{"formula": "Pd12Pt6Sn", "sg": "R-3", "xc": "DFT (r2SCAN)", "cell volume (hexagonal axes) [Å³]": 867.5, "number of formula units Z": 3, "volume per atom [Å³]": 15.22}
{"formula": "β-sodium disulfide", "xc": "optB88-vdW", "cell volume (8 atoms) [Å³]": 175.4}
{"formula": "Cd4CI4", "sg": "I4/mmm", "xc": "SevenNet-l3i5 (machine-learned potential)", "cell volume [Å³]": 490.8, "number of formula units Z": 2}
{"formula": "RbNiCoF6", "sg": "Imma", "xc": "r2SCAN+U", "cell volume [Å³]": 531.0, "number of atoms in the cell": 36, "volume per atom [Å³]": 14.75}
{"formula": "Cd4Hg2MgZnTe8", "sg": "P1", "xc": "vdW-DF3-opt1", "cell volume [Å³]": 541.1, "number of atoms in the cell": 16}
{"formula": "CrHfAs2", "sg": "P-3m1", "xc": "HSEsol", "cell volume (4 atoms) [Å³]": 72.15}
{"formula": "ordered Zr0.5Ti1.5Bi", "sg": "C2/m", "xc": "DFT (r2SCAN)", "cell volume (24 atoms) [Å³]": 566.9, "volume per atom [Å³]": 23.62}
{"formula": "B4 zinc oxide", "xc": "PBE+D3(BJ)", "cell volume [Å³]": 48.58, "number of formula units Z": 2}
{"formula": "Sc6PtTe2", "sg": "P-62m", "xc": "DFT (r2SCAN)", "cell volume [Å³]": 200.1, "number of formula units Z": 1, "volume per atom [Å³]": 22.23}
{"formula": "diiron phosphide (Fe2P)", "sg": "P-62m", "xc": "PBE+D3", "cell volume [Å³]": 96.84, "number of atoms in the cell": 9}
{"formula": "VMnNiGa", "sg": "P-43m", "xc": "DFT (PBE)", "cell volume [Å³]": 193.1, "number of formula units Z": 4}
{"formula": "Sn5Si3C4", "sg": "Pm", "xc": "PET-OMat-S (machine-learned potential)", "cell volume [Å³]": 225.9, "number of formula units Z": 1}
{"formula": "FeCo6", "sg": "R-3m", "xc": "DFT (r2SCAN)", "cell volume (hexagonal axes) [Å³]": 232.9, "number of formula units Z": 3}
{"formula": "Sc3AlN4", "sg": "Cmmm", "xc": "DFT (PBEsol)", "cell volume [Å³]": 167.9, "number of formula units Z": 2}
{"formula": "cubic vanadium monoxide", "xc": "AM05", "cell volume [Å³]": 72.88, "number of atoms in the cell": 8}
{"formula": "zincblende magnesium telluride", "xc": "RPBE", "cell volume [Å³]": 286.9, "number of formula units Z": 4}
{"formula": "calcium orthostannate (Ca2SnO4)", "sg": "Pbam", "xc": "DFT (PBEsol)", "cell volume [Å³]": 180.7, "number of formula units Z": 2}
{"formula": "LaPdBi", "sg": "F-43m", "xc": "SCAN", "cell volume [Å³]": 326.8, "number of formula units Z": 4}
{"formula": "Bi4O5S", "sg": "P4/mmm", "xc": "r2SCAN+rVV10", "cell volume [Å³]": 197.9, "number of formula units Z": 1}
{"formula": "SiGeBi2Te6", "sg": "P31m", "xc": "r2SCAN+D3(BJ)", "cell volume (10 atoms) [Å³]": 338.7}
{"formula": "Fe4SeTe3", "sg": "P4mm", "xc": "PBE+D3(BJ)", "cell volume [Å³]": 156.9, "number of formula units Z": 1}
{"formula": "Mg2Ni", "sg": "Fm-3m", "xc": "DFT (PBE)", "cell volume [Å³]": 231.4, "number of formula units Z": 4, "volume per atom [Å³]": 19.28}
{"formula": "wurtzite BeTe", "sg": "P63mc", "xc": "r2SCAN+rVV10", "cell volume (4 atoms) [Å³]": 89.60}
{"formula": "TaIrO4", "sg": "P2_1/c", "xc": "DFT (LDA)", "cell volume [Å³]": 118.6, "number of atoms in the cell": 12, "volume per atom [Å³]": 9.881}